Within DFT (r2SCAN), rhombohedral CuScO2 is found to have a volume of the unit cell (hexagonal axes) of 152.5 Å³, a number of formula units Z of 3 and a volume per atom of 12.71 Å³.
Zr3Pd2PtIn3 (space group P-62m) was studied in hybrid DFT (HSE06), where its volume of the unit cell equals 175.0 Å³ and its number of formula units Z equals 1.
Within PET-MAD-S 1.6 (machine-learned potential), orthorhombic Ru4NbMoTi2 (space group Pmmm) is found to have a volume of the unit cell (Z = 1) of 119.6 Å³ and a volume per atom of 14.95 Å³.
CuAg2P (space group P-1) was studied in r2SCAN+rVV10, where its volume of the unit cell equals 760.3 Å³, its number of atoms in the cell equals 48 and its volume per atom equals 15.84 Å³.
Within DFT (r2SCAN), hexagonal KGe3SbO9 (space group P-6c2) is found to have a volume of the unit cell (28 atoms) of 423.6 Å³ and a volume per atom of 15.13 Å³.
tetragonal Rb2TeO2F4 (space group I4/m) was studied in hybrid DFT (HSE06) (remark: doubtful: two programs disagree under PBEsol), where its volume of the unit cell equals 360.8 Å³, its number of atoms in the cell equals 18 and its volume per atom equals 20.05 Å³.
orthorhombic NiFeH4 (space group Cmmm) was studied in DFT (PBEsol), where its volume of the unit cell (12 atoms) equals 74.36 Å³.
Within SevenNet-0 (machine-learned potential), tetragonal Al2LuLaO6 (space group I-42m) is found to have a volume of the unit cell of 211.5 Å³, a number of atoms in the cell of 20 and a volume per atom of 10.58 Å³.
orthorhombic SrBa3O4 (space group Cmmm) was studied in SOGGA, where its volume of the unit cell (16 atoms) equals 313.5 Å³ and its volume per atom equals 19.59 Å³.
Within DFT (r2SCAN), monoclinic PtCr (space group C2/m) is found to have a volume of the unit cell of 59.08 Å³ and a number of formula units Z of 2.
Within r2SCAN+rVV10, cubic perovskite barium titanium oxide is found to have a volume of the unit cell (Z = 1) of 63.16 Å³ and a volume per atom of 12.63 Å³.
cubic AuPd2Mn (space group Fm-3m) was studied in TM, where its volume of the unit cell equals 245.1 Å³, its number of atoms in the cell equals 16 and its volume per atom equals 15.32 Å³.
Within DFT (LDA), trigonal Ge2SSe2Te (space group P3m1) is found to have a volume of the unit cell of 128.7 Å³, a number of atoms in the cell of 6 and a volume per atom of 21.45 Å³.
Within DFT (r2SCAN), tetragonal Pt12CuMnTa2 (space group I4/mmm) is found to have a volume of the unit cell (32 atoms) of 486.8 Å³.
Ag3CuAl8 (space group C222) was studied in DFT (r2SCAN), where its volume of the unit cell (24 atoms) equals 398.9 Å³.
Within DFT (PBE), monoclinic Zn2Ge2As3P (space group C2) is found to have a volume of the unit cell of 363.1 Å³, a number of formula units Z of 2 and a volume per atom of 22.70 Å³.
Within DFT (PBEsol), orthorhombic AlInCaS4 (space group Cmcm) is found to have a volume of the unit cell of 663.5 Å³, a number of formula units Z of 4 and a volume per atom of 23.70 Å³.
cubic ZrNb3N4 (space group Pm-3m) was studied in DFT (PBE), where its volume of the unit cell (8 atoms) equals 88.87 Å³.
Within MACE-MPA-0 (machine-learned potential), tetragonal Ga3Ni4Ti (space group I4/mmm) is found to have a volume of the unit cell of 201.7 Å³, a number of formula units Z of 2 and a volume per atom of 12.61 Å³.
trigonal Co2Fe2MnV (space group P3m1) was studied in DFT (PBE), where its volume of the unit cell (6 atoms) equals 69.60 Å³ and its volume per atom equals 11.60 Å³.
Within BEEF-vdW, monoclinic Ti3O5(OH)2 (trititanic acid) (space group C2/m) is found to have a volume of the unit cell (48 atoms) of 589.4 Å³ and a volume per atom of 12.28 Å³.
Within MS-PBEl, hexagonal AgSrP (space group P-6m2) is found to have a volume of the unit cell (3 atoms) of 72.21 Å³.
trigonal GaIn2P2As (space group P3m1) was studied in DFT (r2SCAN), where its volume of the unit cell equals 148.5 Å³ and its number of atoms in the cell equals 6.
Within DFT (r2SCAN), monoclinic ZnMg2O3 (space group C2/m) is found to have a volume of the unit cell (Z = 2) of 113.0 Å³.